Computed values

formula	symmetry	theory	atomic volume [Å^3/atom]
Rh₅Cr	P6̄2m	r2SCAN+rVV10	13.2